ordered Sn$_{0.125}$Ge$_{0.875}$ [#146], As at the Ge position (As$_{Ge}$) (site 1 of 3), 1 in 28 by SevenNet-0 (machine-learned potential) → ΔE$_{sub}$ -0.12 eV
ordered Mg$_{0.5}$Hg$_{0.5}$Te [#122] by r²SCAN+rVV10 → ⟨q$_{Bader}$⟩(Mg) 1.60 e, ⟨q$_{Bader}$⟩(Hg) 0.20 e, ⟨q$_{Bader}$⟩(Te) -0.90 e
CSb$_{2}$Ti$_{6}$(1 1 1) slab [#225], 14.3 Å film by r²SCAN → average nearest-neighbor distance 2.286 Å, separation of the film's two opposite outermost atomic planes 12.47 Å, minimum atomic pair distance r$_{min}$ 2.044 Å
MnPd3Pt2 [Cmmm], (131) surface, ending in MnPd3Pt2 over MnPd3Pt2 by r²SCAN → half the trace of the surface stress tensor (tensile positive) 2.6 N/m
LaScTaIr2 [I-4m2], 193Ir Mössbauer spectrum by r²SCAN → Ir Mössbauer isomer shift with respect to iridium metal 2.64 mm/s
tetragonal WSi2 [I4/mmm] by MS2 → volumetric mass density 9.96 g/cm³, N(E$_{F}$) 0.07 per eV per atom [lab value: density = 9.87 g/cm³ (tetragonal, theoretical density)]
HP1-SiS2 [P21/c], -1.2% uniaxial strain along [001] by HSE06+D3 → CBM effective mass 0.64 m_0
CoNi4Cu [P4/mmm] by r²SCAN → mean imaginary part of the interband dielectric function from 800 to 2500 nm 38
CaIn$_{2}$Mg$_{3}$ [#12] by r²SCAN → real dielectric function ε$_{1}$(633 nm) -15, ε″(633 nm) 28
Sr2Ga2Al [C2/m] by r²SCAN → Drude plasma energy ħΩ_p 2.66 eV, Fermi velocity v$_{F}$ (rms) 4.02 ×10⁵ m/s, λ × ρ$_{0}$ 29.4 ×10⁻¹⁶ Ω m², ħω_p,min 1.68 eV, Drude plasma energy (maximum over directions) 3.48 eV, ρλ along the most favorable axis 18.1 ×10⁻¹⁶ Ω m²
calcium subnitride (Ca$_{2}$N) [#166] by r²SCAN+rVV10 → mean force-constant self-term for Ca 106 N/m, mean force-constant self-term for N 115 N/m
tricalcium diantimonide (Ca$_{3}$Sb$_{2}$) [#164] by r²SCAN+rVV10 (remark: without LO-TO splitting) → highest phonon wavenumber at q = 0 (without LO–TO splitting) 202 cm-1
Ca$_{4}$SnTe$_{5}$ [#139] by r²SCAN+rVV10 shifted to the HSE06 gap → n(E ⊥ c) at 589 nm 1.83, index of refraction along c at a wavelength of 589 nm 3.14
Al$_{2}$Ti [#65], +1.5% biaxial strain in the (100) plane by EAM (force field) → E$_{strain}$ 1.072 meV/atom, average in-plane stress (tensile positive) 0.589 GPa
Hf$_{3}$Te$_{2}$ [#128] by optB86b-vdW → volumetric mass density 10.12 g/cm³, decomposition energy ΔE$_{d}$ (compound minus competing phases) 24 meV/atom, N(E$_{F}$) 0.46 per eV per atom
Fe$_{2}$Ga$_{2}$Zr [#139] by r²SCAN (remark: doubtful: it includes the strain energy of another functional's geometry) → formation energy per atom -0.28 eV per atom
IrNi$_{3}$Rh$_{4}$ [#12] by r²SCAN + spin-orbit coupling → spin-only saturation magnetization μ₀M_s 0.55 T
Bi$_{4}$Hf$_{2}$Ni$_{4}$Zr [#121] by r²SCAN (remark: signs depend on the cell's orientation) → piezoelectric tensor component e$_{14}$ -0.13 C m⁻², piezoelectric tensor component e$_{36}$ -0.10 C m⁻²
Cs2AgCeI6 [Fm-3m] by r²SCAN+U shifted to the HSE06 gap → absorption threshold for vertical transitions at α = 10 μm⁻¹ 5.50 eV, optical absorption coefficient for vertical transitions at a wavelength of 589 nm 0.00 per μm, ideal solar cell efficiency for a 0.5 μm thick absorber with direct absorption only 0.0 %
SnTe(100) covered by PbSe(100), coincidence cell 4 by r²SCAN+rVV10 → interfacial work of separation 0.440 J/m2, minimum interfacial distance 2.98 Å, interface dipole potential -0.177 eV
La$_{4}$NSn$_{2}$ [#139] by r²SCAN → La 5d contribution to N(E$_{F}$) in states per eV per La atom 0.95, La 4f contribution to N(E$_{F}$) in states per eV per La atom 0.10, Sn 5s contribution to N(E$_{F}$) in states per eV per Sn atom 0.006, Sn 5p contribution to N(E$_{F}$) in states per eV per Sn atom 0.13, N 2p contribution to N(E$_{F}$) in states per eV per N atom 0.049
CoLa$_{2}$Mg$_{2}$ [#123] by r²SCAN → spin polarization ratio at the Fermi level 22 %
AlS$_{3}$Te [#14], at 300 K by r²SCAN+rVV10 → κ$_{lat}$ 1.1 W/mK, κ$_{L}$ (isotopically pure) 1.1 W/mK, lattice thermal conductivity κ$_{L}$ for 100 nm grains 0.92 W/mK, lattice contribution to the thermal diffusivity 0.73 mm²/s, isochoric volumetric heat capacity 1.46 MJ/(m³ K), heat-capacity-weighted anharmonic linewidth (% of frequency) 2.1
AuMgO$_{6}$Pt$_{2}$ [#65] by r²SCAN → electronic DOS at the Fermi energy 0.23 per eV per atom